tetragonal Ag1 Ti2 V1 in P4/mmm; DFT-r2SCAN; ρ × λ (worst axis) 13.8 ×10⁻¹⁶ Ω m²; spin polarization P of the electric current 26 %
(2-1-13) rhombohedral Li8 O6 Pt1 surface in R-3, outermost layer Li, subsurface Li, Li and O, from the bulk band edges; DFT-HSE06; surface ionization potential (IP) 4.9 eV
(110) rock salt CaSe surface, outermost layer half a layer of CaSe, subsurface CaSe, from the bulk band edges; r2SCAN+rVV10; surface ionization potential (IP) 5.0 eV
Zr3Al3C5 in P63/mmc, (10-10) surface, ending in 2 C (out of Zr2Al2C3) over Zr2Al2C (out of Zr2Al2C3) and Zr2Al2C4; DFT-r2SCAN; mean in-plane tensile surface stress 0.2 N/m
cubic Ga1 Ir1 Rh1 Sc1 in F-43m; DFT-PBEsol; electronic DOS in a window of about ±0.2 eV centered on the Fermi energy 0.157 states/eV per atom; ⟨vF⟩ 4.641 10⁵ m/s; isotropic shear modulus μ (Hill approximation) 83.05 GPa; E_Hill 218.7 GPa; C11 280.3 GPa; C12 157.8 GPa
triclinic As1 Au1 Se1 in P1; DFT-HSE06; calculated energy gap including spin-orbit interaction 0.00 eV
amorphous Si0.54La0.38Sc0.08O1.24N0.35; a learned potential; density (d) 4.377 g/cc; atomic number density ρ0 70.987 atoms/nm³; mean cationic coordination number 5.385
rhombohedral Mn1 S6 Sc2 Zr1 in R3; DFT-r2SCAN; closest Mn–S contact distance 2.52 Å; closest Zr–S contact distance 2.53 Å; closest Sc–S contact distance 2.55 Å
orthorhombic C1 Sb1 Y3 in Cmmm; DFT-r2SCAN; mean atoms-in-molecules (AIM) charge on Y 1.46 e; mean atoms-in-molecules (AIM) charge on C -2.38 e; mean atoms-in-molecules (AIM) charge on Sb -2.00 e
tetragonal Ba2 Hf1 S2 Te2 in I4/mmm, electron carriers; HSE06+SOC; thermoelectric power (TEP) at 600 K with doping of 1e+18 per cubic centimetre -485 μV/K; thermoelectric power (TEP) at 600 K with doping of 1e+19 per cubic centimetre -306 μV/K; thermoelectric power (TEP) at 600 K with doping of 1e+20 per cubic centimetre -114 μV/K
rhombohedral Ga2 In2 Zn1 in R-3m; DFT-r2SCAN; real part ε1 of the complex permittivity for 633 nm light -47; absorptive part ε2 of the complex permittivity for 633 nm light 18
(0001) rhombohedral Hf1 Li8 O6 surface in R-3; the study of adsorption in HSE06 (starting from r2SCAN's structures); energy of carbon adsorption with the Heyd–Scuseria–Ernzerhof (HSE06) functional 5.59 eV
orthorhombic Ca2Ge (100)/orthorhombic RuSb2 (110); r2SCAN+rVV10; work of separation (WoS) 1.55 J/m^2; minimum interfacial distance 2.80 Å; dipole potential step across the interface -2.30 eV
tetragonal ordered Hf0.5Ti0.5Pd3 in P4/mmm; DFT-r2SCAN; plasma energy ħω_p 2.13 eV; square root of the mean-square Fermi velocity 3.95 ×10⁵ m/s; electrical resistivity times electron MFP 49.8 ×10⁻¹⁶ Ω m²; smallest principal plasma frequency 1.82 eV; maximum plasma frequency 2.27 eV; electrical resistivity times electron mean free path (ρ·λ) for transport along the best axis 40.7 ×10⁻¹⁶ Ω m²
hexagonal As1 Bi1 C2 Ti4 in P-6m2; DFT-r2SCAN; ρ × λ (worst axis) 52.6 ×10⁻¹⁶ Ω m²
(100) orthorhombic ordered CdS0.4Se0.6 surface in Imm2, 8.5 Å thick; BEEF-vdW; surface ionization potential (IP) 6.1 eV
monoclinic Ga1 Li1 P2 Sr1 in C2/m; DFT-r2SCAN; formation enthalpy -0.9 eV atom⁻¹
RhNbSe2Te2 in Pm, sheet, 2 layers; r2SCAN+rVV10; electronic DOS in a window of about ±0.2 eV centered on the Fermi energy 0.123 states/eV per atom
trigonal Lu2 O2 Se1 in P-3m1; DFT-PBEsol; frequency of the lowest Γ-point optical mode (negative values denote imaginary frequencies) 101.3 cm-1; one-third of the trace of the high-frequency dielectric tensor 5.861; isotropically averaged refractive index n(λ → ∞) 2.421; refractive index difference ne − no -0.024
wurtzite AlN in P63mc, Si on Al's site next to Si on Al's site; DFT-HSE06 (remark: at or just beyond a band edge in HSE06); E(0/-2) - E_VBM 5.68 eV; E_CBM - E(0/-2) -0.08 eV
orthorhombic H1 Na1 S1 in Cmcm; DFT-HSE06; calculated VBM–CBM gap 4.2 eV
tetragonal F4 Sr1 Zn1 in I41/a, substitutional lithium on the strontium site, defect formation energy minimized over growth conditions; r2SCAN with HSE06 band edges; energy of defect formation with the Fermi level at the gap centre -0.21 eV
rhombohedral Ni1 O12 P3 Sr1 Ti1 in R3; r2SCAN+U; net magnetization 0.052 T
trigonal C1 Hf1 Sn1 Ti1 in P-3m1; DFT-r2SCAN; rigidity modulus 89.5 GPa; elastic modulus (E) 222 GPa; Poisson's ratio 0.24; crystal density 9.19 g/cc; hydrostatic bulk modulus 141 GPa; universal anisotropic index 0.24